DFT results

| Formula | Space group | Case | Theory | Remark | Result |
|---|---|---|---|---|---|
| La₂Ta₃O₈S₂ | Pnnm | tantalum vacancy defect (v_Ta), 4e Wyckoff site, (x, y, z) = (0, 0, 0.29) | r²SCAN with HSE06 band edges | Its formation energy is below zero at every Fermi level, so either the crystal takes up this defect in bulk, or a competing phase that would limit it isn't listed | charge-state transition level (+/0) referenced to the VBM 0.65 eV; charge-state transition level (+/0) under the CBM 1.15 eV; charge-state transition level (2-/3-) referenced to the VBM 1.19 eV; charge-state transition level (2-/3-) under the CBM 0.61 eV |
| GaN | - | phosphorus-for-nitrogen substitution (P_N) | HSE06 | - | charge-state transition level (+/0) referenced to the VBM 0.16 eV; charge-state transition level (+/0) under the CBM 3.04 eV |
| K₂(OH)Br | P2₁/m | bromine vacancy defect (v_Br) | DD-RSH-CAM | - | charge-state transition level (+/0) referenced to the VBM 5.88 eV; charge-state transition level (+/0) under the CBM 1.84 eV; charge-state transition level (0/-) referenced to the VBM 7.15 eV; charge-state transition level (0/-) under the CBM 0.57 eV |
| Ba₂InGaO₅ | Imma | barium vacancy defect (v_Ba) | r²SCAN with HSE06 band edges | further charges may be stable | charge-state transition level (-/2-) referenced to the VBM 0.61 eV; charge-state transition level (-/2-) under the CBM 2.29 eV |
| epsilon-Ag₂V₄O₁₁ | - | nitrogen-for-oxygen substitution (N_O), crystallographic site 4i, (x, y, z) = (0.32, 0, 0.36) | r²SCAN with HSE06 band edges | further charges may be stable | charge-state transition level (3+/2+) referenced to the VBM 0.92 eV; charge-state transition level (3+/2+) under the CBM 0.97 eV; charge-state transition level (2+/-) referenced to the VBM 1.08 eV; charge-state transition level (2+/-) under the CBM 0.81 eV |
| SrAgSF | P4/nmm | oxygen-for-fluorine substitution (O_F) | r²SCAN with HSE06 band edges | further charges may be stable; The perfect crystal gains by a distortion that a defect or a carrier set off in another calculation, so it is probably unstable at 0 K, and these numbers are for the undistorted form | charge-state transition level (0/-) referenced to the VBM 0.29 eV; charge-state transition level (0/-) under the CBM 2.03 eV |
| ordered CuIn₀.₅Al₀.₅Se₂ | I-42m | fluorine-for-selenium substitution (F_Se) | r²SCAN with HSE06 band edges | - | charge-state transition level (+/0) referenced to the VBM 0.86 eV; charge-state transition level (+/0) under the CBM 0.32 eV; charge-state transition level (0/-) referenced to the VBM 0.90 eV; charge-state transition level (0/-) under the CBM 0.28 eV |
| epsilon-MoO₃ | - | antimony-for-molybdenum substitution (Sb_Mo) | HSE06 | - | charge-state transition level (3+/2+) referenced to the VBM 0.15 eV; charge-state transition level (3+/2+) under the CBM 3.39 eV |
| ZnAs2 | P21/c | Zn vacancy, site 4e at 0.08 0.25 0.39 | HSE06 | further charges may be stable | charge-state transition level (-/2-) referenced to the VBM 0.76 eV; charge-state transition level (-/2-) under the CBM 0.16 eV |
| GaVO₄ | C2/m | gallium self-interstitial (Gaᵢ) | HSE06 | - | charge-state transition level (3+/2+) referenced to the VBM 1.66 eV; charge-state transition level (3+/2+) under the CBM 2.05 eV |
| Y₂MoO₃(SeO₃)₃ | P-1 | oxygen vacancy defect (v_O), crystallographic site 2i, (x, y, z) = (0.04, 0.19, 0.39) | HSE06 | further charges may be stable | charge-state transition level (2+/+) referenced to the VBM 1.85 eV; charge-state transition level (2+/+) under the CBM 2.34 eV; charge-state transition level (+/0) referenced to the VBM 2.16 eV; charge-state transition level (+/0) under the CBM 2.03 eV |
| amorphous LaO (atomic ratio La:O = 40:60) | - | nickel-for-lanthanum substitution (Ni_La), site-averaged | r2SCAN | the same calculation in HSE06 failed its lab check; a learned potential made the glass | charge-state transition level (+/0) referenced to the VBM 0.37 eV; charge-state transition level (0/-) referenced to the VBM 1.21 eV; charge-state transition level (-/2-) referenced to the VBM 2.58 eV; charge-state transition level (+/-) referenced to the VBM 0.79 eV |
| ordered In₀.₇₅Ga₀.₂₅N | Cm | oxygen-for-nitrogen substitution (O_N), 2a (0.43, 0, 0.1) | r²SCAN with HSE06 band edges | further charges may be stable; Its formation energy is below zero at every Fermi level, so either the crystal takes up this defect in bulk, or a competing phase that would limit it isn't listed | charge-state transition level (+/0) referenced to the VBM 1.00 eV; charge-state transition level (+/0) under the CBM 0.01 eV |
| Ca₂TiSnSi₂O₁₀ | P-1 | fluorine-for-oxygen substitution (F_O), crystallographic site 2i, (x, y, z) = (0.27, 0.39, 0.6) | r²SCAN with HSE06 band edges | further charges may be stable | charge-state transition level (+/0) referenced to the VBM 3.90 eV; charge-state transition level (+/0) under the CBM 1.14 eV |
| amorphous HfSiO4 | - | Hf on Si's site, mean over sites | r2SCAN | the same calculation in HSE06 failed its lab check; a learned potential made the glass | charge-state transition level (+/0) referenced to the VBM -0.01 eV; charge-state transition level (0/-) referenced to the VBM 4.38 eV |
| BaNb2O6 | Pbam | C on O's site, site 4h at 0.2 0.54 0.5 | r²SCAN with HSE06 band edges | further charges may be stable | charge-state transition level (4+/2+) referenced to the VBM 2.51 eV; charge-state transition level (4+/2+) under the CBM 1.57 eV; charge-state transition level (2+/2-) referenced to the VBM 2.90 eV; charge-state transition level (2+/2-) under the CBM 1.18 eV |
| Zr₅Ti₇O₂₄ | Pc | niobium-for-zirconium substitution (Nb_Zr), 2a (0, 0.08, 0) | r²SCAN with HSE06 band edges | - | charge-state transition level (+/0) referenced to the VBM 4.09 eV; charge-state transition level (+/0) under the CBM 0.75 eV |
| o-HfO₂ | Pca2₁ | tantalum–yttrium complex (Ta_Hf–Y_Hf) | HSE06 | some electrons of Ta_Hf–Y_Hf(-4) may be the host's own; some electrons of Ta_Hf–Y_Hf(-5) may be the host's own; Ta_Hf–Y_Hf(-5) may not be converged | charge-state transition level (4-/5-) referenced to the VBM 5.67 eV; charge-state transition level (4-/5-) under the CBM 0.41 eV |
| BaGeTeO6 | P-6c2 | interstitial Te | r²SCAN with HSE06 band edges | - | charge-state transition level (+/0) referenced to the VBM 3.14 eV; charge-state transition level (+/0) under the CBM 1.81 eV |
| MgGa2GeN4 | I-42m | Si on Ga's site | DD-RSH-CAM | - | charge-state transition level (+/0) referenced to the VBM 3.91 eV; charge-state transition level (+/0) under the CBM 0.03 eV |
| Al₂SiTe | I-42d | tellurium-on-aluminum antisite (Te_Al) | DD-RSH-CAM | - | charge-state transition level (+/0) referenced to the VBM 0.37 eV; charge-state transition level (+/0) under the CBM 1.28 eV; charge-state transition level (0/-) referenced to the VBM 0.90 eV; charge-state transition level (0/-) under the CBM 0.75 eV |
| alpha-quartz SiO2 | P3221 | N on O's site next to interstitial Na | r2SCAN | the host may rearrange around N_O–Na_i(-2); some electrons of N_O–Na_i(-2) may be the host's own | charge-state transition level (0/2-) referenced to the VBM 6.63 eV |
| Ba₃In₂O₆ | I4/mmm | barium self-interstitial (Baᵢ) | HSE06 | further charges may be stable | charge-state transition level (2+/+) referenced to the VBM 2.05 eV; charge-state transition level (2+/+) under the CBM 0.04 eV; charge-state transition level (+/0) referenced to the VBM 2.09 eV; charge-state transition level (+/0) under the CBM 0.01 eV |
| Ta6O13(TeO3)2 | P63/m | W on Ta's site | HSE06 | - | charge-state transition level (+/0) referenced to the VBM 3.05 eV; charge-state transition level (+/0) under the CBM 1.29 eV; charge-state transition level (0/-) referenced to the VBM 3.75 eV; charge-state transition level (0/-) under the CBM 0.59 eV |
| Bi₄V₂O₁₁ | Cm | fluorine-for-oxygen substitution (F_O), 4b site (0.32, 0.25, 0.71) | HSE06 | further charges may be stable; The perfect crystal gains by a distortion that a defect or a carrier set off in another calculation, so it is probably unstable at 0 K, and these numbers are for the undistorted form | charge-state transition level (+/0) referenced to the VBM 2.48 eV; charge-state transition level (+/0) under the CBM 1.21 eV |
| chalcopyrite CuAlSe₂ | I-42d | aluminum self-interstitial (Alᵢ) | r²SCAN with HSE06 band edges | - | charge-state transition level (+/-) referenced to the VBM 1.91 eV; charge-state transition level (+/-) under the CBM 0.37 eV |
| AuAsS | Pca2₁ | bromine-for-sulfur substitution (Br_S) | r²SCAN+rVV10 with HSE06 band edges | - | charge-state transition level (+/0) referenced to the VBM 0.56 eV; charge-state transition level (+/0) under the CBM 0.28 eV; charge-state transition level (0/-) referenced to the VBM 0.63 eV; charge-state transition level (0/-) under the CBM 0.21 eV |
| BN | F-43m | Mg on B's site next to a vacancy of B | r2SCAN | Mg_B–v_B can rearrange into a lower defect | charge-state transition level (-/2-) referenced to the VBM 1.96 eV; charge-state transition level (2-/3-) referenced to the VBM 2.35 eV |
| CuScHfS₄ | Imma | scandium vacancy defect (v_Sc) | r²SCAN with HSE06 band edges | further charges may be stable | charge-state transition level (+/3-) referenced to the VBM 0.26 eV; charge-state transition level (+/3-) under the CBM 0.65 eV |
| ordered Mg₀.₁₂₅Zn₀.₈₇₅O | P3m1 | zinc self-interstitial (Znᵢ) | HSE06 | further charges may be stable | charge-state transition level (2+/+) referenced to the VBM 2.64 eV; charge-state transition level (2+/+) under the CBM 0.18 eV; charge-state transition level (+/0) referenced to the VBM 2.77 eV; charge-state transition level (+/0) under the CBM 0.04 eV |
| dolomite-type BaTi(BO3)2 | R-3 | F on O's site | HSE06 | further charges may be stable; The perfect crystal gains by a distortion that a defect or a carrier set off in another calculation, so it is probably unstable at 0 K, and these numbers are for the undistorted form | charge-state transition level (+/0) referenced to the VBM 3.50 eV; charge-state transition level (+/0) under the CBM 0.73 eV |
| calcite-type ScBO₃ | - | boron vacancy defect (v_B) | r²SCAN with HSE06 band edges | - | charge-state transition level (2+/+) referenced to the VBM 1.45 eV; charge-state transition level (2+/+) under the CBM 4.85 eV; charge-state transition level (+/2-) referenced to the VBM 2.44 eV; charge-state transition level (+/2-) under the CBM 3.86 eV; charge-state transition level (2-/3-) referenced to the VBM 2.75 eV; charge-state transition level (2-/3-) under the CBM 3.55 eV |